DFT results

## TiIrCuAl<sub>6</sub> (P4mm), neutral Ti-on-Ir antisite defect, supercell of 36 atoms
DFT-PBEsol results
density of states within about 0.4 eV of the Fermi level: 0.485 states/eV per atom

## LaTiN<sub>2</sub> (P4/nmm)
DFT (r2SCAN) results
unscreened plasma energy of free electrons: 3.64 eV
least unscreened plasma energy over polarisations: 3.38 eV
lowest plasmon: 2.17 eV
interband onset: 0.42 eV
width of clear window above plasmon: 0.00 eV
plasmonic quality −ε1/ε2 at 633 nm: 0.53

## Y2Ru6Al3B (P-6m2)
DFT (r2SCAN) results
volume: 16.0 Å³ per atom

## CaMg<sub>2</sub>Al<sub>9</sub> (R-3m)
DFT (r2SCAN) results
field gradient Vzz (Ca): 1.30 ×10²¹ V/m²
field gradient's asymmetry (Ca): 0.00
quadrupole coupling size (Ca): 1.28 MHz
highest NQR line (Ca): 0.274 MHz
field gradient Vzz (Mg): 0.09 ×10²¹ V/m²
field gradient's asymmetry (Mg): 0.00

## Ca<sub>3</sub>RhPd (Fmmm)
DFT (r2SCAN) results
states at the Fermi level: 0.41 per eV per atom

## YPt<sub>2</sub>Si (Pnma)
DFT (r2SCAN) results
elastic constant (C44): 49.2 GPa
elastic constant (C55): 77.3 GPa
elastic constant (C66): 27.0 GPa

## NiV (Pm-3m)
optB88-vdW+SOC results
theoretical band gap: 0.00 eV

## NiPt2O6 (P-31m), at 600 K
r2SCAN+U results
frequency below which heat is carried in 100 nm grains (50%): 98 cm-1
frequency below which heat is carried in 100 nm grains (90%): 206 cm-1

## auricupride (Cu<sub>3</sub>Au), (221) facet
DFT (r2SCAN) results
work function: 4.69 eV

## ordered Cd<sub>0.5</sub>Zn<sub>0.5</sub>Te (R3m), biaxial ε<sub>∥</sub> = -1%, (0001) plane
bond-order (force field) results
energy relative to the unstrained cell: 1.139 meV/atom
mean in-plane stress, positive in tension: -0.667 GPa

## Ti<sub>2</sub>CuGa<sub>3</sub> (Cm)
DFT (r2SCAN) results
interband ε2 (0.5 eV): 51
interband ε2 (0.75 eV): 42
interband ε2 (1 eV): 34
interband ε2 (1.25 eV): 26
interband ε2 (1.5 eV): 22
interband ε2 (2 eV): 15

## C<sub>19</sub>H<sub>12</sub>CoN<sub>4</sub>O<sub>4</sub> (Cc)
r2SCAN+rVV10 results
electrons per atom (filled shells, Co 3d): 7.2
band centre from the valence band top (filled shells, Co 3d): -2.04 eV
electrons per atom (filled shells, C 2p): 2.5
band centre from the valence band top (filled shells, C 2p): -5.81 eV
electrons per atom (filled shells, O 2p): 4.7
band centre from the valence band top (filled shells, O 2p): -4.01 eV

## MnCu<sub>4</sub>Sn (111) (F-43m), half a plane of Sn termination above 3 Cu
DFT (r2SCAN) results
work function: 4.81 eV

## LaInHgS3 (No. 63)
PET-OMat-S (machine-learned potential) results
volume: 30.2 Å³ per atom

## Na<sub>4</sub>Sc<sub>3</sub>AlO<sub>8</sub> (R-3m)
DFT (r2SCAN) results
electron density of states mass: 0.93 m_e
effective density of conduction states at 300 K: 2.2e+19 per cm³
distance to the next conduction band: 0.32 eV
hole mass: 1.9 m_e
hole density of states mass: 4.3 m_e
effective density of valence states at 300 K: 2.3e+20 per cm³

## C13H8Br2INO (P-1)
r2SCAN+rVV10 results
quadrupole coupling size (N): 3.81 MHz
highest NQR line (N): 2.87 MHz
field gradient Vzz (I): 107 ×10²¹ V/m²
field gradient's asymmetry (I): 0.06
quadrupole coupling size (I): 1778 MHz
highest NQR line (I): 533 MHz

## K<sub>2</sub>Na<sub>4</sub>Fe<sub>2</sub>O<sub>5</sub> (P4<sub>2</sub>/mnm)
hybrid DFT (HSE06) results
theoretical band gap: 2.98 eV

## WMo<sub>2</sub>Se<sub>4</sub>S<sub>2</sub> (P3m1)
r2SCAN+rVV10 results
energy above hull: 21 meV/atom
cohesive energy: 4.94 eV/atom
density: 6.85 g/cm³
formation energy with spin-orbit coupling: -0.778 eV/atom

## LaPd4Cu2Al (R-3m)
DFT (r2SCAN) results
volume: 16.6 Å³ per atom

## Ba<sub>3</sub>GeO<sub>4</sub> (Pmn2<sub>1</sub>)
DFT (r2SCAN) results
nearest neighbours (Ge–O): 1.80 Å
nearest neighbours (Ba–O): 2.57 Å

## Bi<sub>7</sub>Sb (Cm)
r2SCAN+rVV10 results
states at the Fermi level: 0.067 per eV per atom

## BaZrO3 (I4/mcm), -3% biaxial strain in the (001) plane
DFT (r2SCAN) results
lowest optical phonon at the zone centre (negative if imaginary): 112.6 cm⁻¹
mean electronic relative permittivity: 4.515
long-wavelength refractive index (mean over directions): 2.125
birefringence (extraordinary less ordinary index): 0.002
expt.: unstrained BaZrO3 (Pm-3m): electronic permittivity = 4

## KNaS<sub>2</sub>O<sub>7</sub> (P-1)
DFT (r2SCAN) results
shear modulus: 12.8 GPa
Young's modulus: 33.1 GPa
Poisson ratio: 0.30
density: 2.59 g/cm³
hydrostatic bulk modulus: 26.0 GPa
universal anisotropy index: 1.3

## InAl2NAs2 (Imm2), -0.75% biaxial strain in the (100) plane
r2SCAN+SOC results
energy relative to the unstrained cell: 1.329 meV/atom
mean in-plane stress, positive in tension: -1.450 GPa

## TaTcSi (Pnma)
DFT (r2SCAN) results
shear modulus: 97 GPa
Young's modulus: 255 GPa

## ordered Sn<sub>0.75</sub>Ge<sub>0.25</sub>Te (R3m), temp. 300 K
r2SCAN+rVV10 results
lattice thermal conductivity (a): 2.0 W/(m K)
lattice thermal conductivity (b): 2.0 W/(m K)
lattice thermal conductivity (c): 2.0 W/(m K)

## K<sub>2</sub>UZrS<sub>4</sub> (P2/m)
DFT (r2SCAN) results
electrons per atom (filled shells, K 3p): 6.0
band centre from the Fermi level (filled shells, K 3p): -15.41 eV
electrons per atom (filled shells, U 6d): 2.3
electrons per atom (filled shells, U 5f): 3.0
band centre from the Fermi level (filled shells, U 5f): -0.93 eV
electrons per atom (filled shells, Zr 4d): 2.8

## Ba<sub>6</sub>Nb<sub>2</sub>O<sub>11</sub> (P1)
hybrid DFT (HSE06) results
electronic permittivity: 3.83
refractive index: 1.96
birefringence: 0.025
reflectance below the gap: 0.105
electronic polarisability: 38.9 Å³ per formula unit

## Mg<sub>4</sub>RhAu<sub>3</sub> (P4/mmm)
DFT (r2SCAN) results
permittivity at 633 nm (ε1): -20
permittivity at 633 nm (ε2): 13

## Ca<sub>5</sub>Pd<sub>6</sub>Ge<sub>6</sub> (Im-3m)
DFT (r2SCAN) results
interband ε2 (3 eV): 9.5
interband ε2 (5 eV): 5.8

## Ti<sub>2</sub>RhIn (P4/mmm)
DFT (r2SCAN) results
electrons per atom (filled shells, In 5p): 2.5
band centre from the Fermi level (filled shells, In 5p): -3.21 eV

## Ti2AlB2N2 (R-3m)
DFT (r2SCAN) results
magnetic moment: 0.00 μB per atom